DFT results

Q: What does r2SCAN+rVV10 give for Ca4BiNTe (space group Cmcm)?
A: The volume is 26.2 Å³ per atom.

Q: What does DFT-r2SCAN give for cubic BaRhP (space group P2$_1$3, #198)?
A: The volume is 22.9 Å³ per atom.

Task: estimate the GAM result for SrSiF6 (space group R-3).
Answer: volume 15.4 Å³ per atom

Q: What does r2SCAN+rVV10 give for monoclinic RbRe$_3$Cl$_{10}$ (space group C2/m, #12)?
A: The volume is 25.2 Å³ per atom.